Computed values

When a-GeTe (atomic ratio Ge:Te = 21:79) is calculated with r2SCAN+rVV10 (remark: a learned potential made the glass), the specific mass is 5.49 g/cc. We ran r²SCAN on SnWO4 (Pnna) and found that its κL along a at 300 K (BTE, r2SCAN) is 1.90 W/mK, its lattice thermal conductivity along the b axis at 300 K (BTE, r2SCAN) is 1.64 W/mK, its κL,c(300 K) from DFT (r2SCAN) + phonon BTE is 1.62 W/mK, its phonon mean free path at 50% cumulative lattice thermal conductivity at 300 K (BTE, r2SCAN) is 1.6 nm, its Tr(κL)/3 of the isotopically pure material at 300 K (BTE, r2SCAN functional) is 1.73 W/mK and its proportion of heat-carrying phonon scattering due to four-phonon interactions in an r2SCAN BTE calculation at 300 K is 20.0 %. When SrAl2(P2O7)2 (P-1) (at 600 K) is calculated with r²SCAN, the a-axis lattice thermal conductivity of a single 100 nm grain is 2.8 W/mK, the intragrain lattice thermal conductivity along b for a grain size of 100 nm is 2.5 W/mK and the κL along c in a single 100 nm grain is 1.8 W/mK. We ran r²SCAN on monoclinic AgAu5In (C2/c) and found that its average partial charge on silver by Bader partitioning is 0.25 e, its average partial charge on gold by Bader partitioning is -0.23 e and its average partial charge on indium by Bader partitioning is 0.89 e. When tetragonal FeTaMoO6 (P42nm) is calculated with r2SCAN+U, the avg. on-site spring constant k of Fe is 151 N/m, the avg. on-site spring constant k of Ta is 413 N/m, the avg. on-site spring constant k of Mo is 462 N/m and the avg. on-site spring constant k of O is 215 N/m. We ran r²SCAN on the (100) surface of ScFe4Al (F-43m) (ending in half a plane of Fe over Al) and found that its WF is 4.06 eV. We ran r2SCAN+rVV10 on 1T-SnSe2 and found that its elastic compliance sum S11 + S12 at 0 K is 7.76 1/TPa, its S13 at 0 K is -3.60 1/TPa and its S33 at 0 K is 40.1 1/TPa. When double perovskite Ba2MgWO6 (Fm-3m) is calculated with revTPSS, the formation energy is -2.80 eV atom⁻¹. When monoclinic CsAgPS3 (C2/m) is calculated with r2SCAN+rVV10, the formation energy is -0.72 eV atom⁻¹. We ran r2SCAN+U+rVV10 on monoclinic CsV2Cl8 (C2/m) and found that its V local moment is 1.32 μ_B. When hexagonal YNi2Al3 (P6/mmm) is calculated with r²SCAN, the bulk modulus B0 is 123 GPa. We ran HSE on triclinic C4H14N16O2 (P-1) and found that its calculated band gap is 4.49 eV. We ran r2SCAN+rVV10 on tetragonal Ba2Bi (I4/mmm) and found that its (ρλ)_max (worst transport axis) is 554 ×10⁻¹⁶ Ω m². We ran r²SCAN on the (011) surface of triclinic YAg2CuF8 (P-1) (terminated by F over Cu and, on the other side, terminated by AgF over F) and found that its average surface energy is 0.40 J m-2 and its mean tensile surface stress τ (in-plane average) is 1.0 N/m. We ran SevenNet-l3i5 (machine-learned potential) on rhombohedral Bi2In2S (R-3m) (remark: doubtful: it relaxed to a cell whose proportions differ from the given one's by over 8%) and found that its lowest ω_opt(Γ) (< 0 if imaginary) is 12.53 1/cm. We ran r²SCAN on monoclinic LuYO3 (C2) and found that its NLO coefficient d_powder is 0.14 pm/V, its maximum second-order NLO coefficient d for co-polarized fundamental and SH waves is 0.21 pm/V and its Miller's delta is 0.006 pm/V. When Pnma Cs2S(100) on Fm-3m Mg2Sn(110) is calculated with r2SCAN+rVV10, the work of separation is 0.18 J m-2, the shortest distance across the interface is 3.86 Å and the interface dipole barrier is -1.24 eV. We ran r2SCAN+rVV10 on monoclinic C9H9ClO3 (P21) and found that its distance to the convex hull is 217 meV per atom, its cohesive energy of the solid is 4.89 eV atom⁻¹ and its volumetric mass density is 1.55 g/cc. We ran r2SCAN+rVV10 on wurtzite ZnTe and found that its temperature derivative of thermal pressure in the a direction at 300 K is 1.2 MPa/K, its compressive thermal stress along b per unit temperature rise in a fixed cell at 300 K is 1.2 MPa/K and its temperature derivative of thermal pressure in the c direction at 300 K is 1.3 MPa/K. We ran the study of a defect in HSE06 (with r2SCAN+rVV10's lattice and size correction) on the H_i defect in tetragonal AgCu9Be5Si5Te20 (I-4) and found that its HSE06 defect formation energy of interstitial hydrogen in the +1 charge state (Fermi level at the VBM, H2 gas reservoir) is 1.67 eV. When tetragonal CuFe2O2F4 (P42/mnm) is calculated with r2SCAN+U+rVV10, the maximum local moment m_max is 3.94 μ_B, the magnetization is 0.00 T and the energy advantage of parallel spin alignment over the best alternative arrangement is -92 meV per magnetic atom. We ran SCAN+rVV10 on orthorhombic GaAl4As4Sb (Imm2) (-1.5% (001) biaxial strain) and found that its calculated smallest valence-to-conduction band gap at the same k-point is 1.191 eV. We ran r2SCAN+rVV10 on a TaP(001)/cubic ZnS(100) stack and found that its shortest distance across the interface is 2.37 Å. When triclinic H14SiC4N2F6 (P-1) is calculated with r2SCAN+rVV10, the electron m* at 19° relative to the a–b plane normal is 0.99 mₑ, the conduction-band effective mass 23° off the bc-plane normal is 1.7 mₑ and the me* at 8° from b is 3.5 mₑ.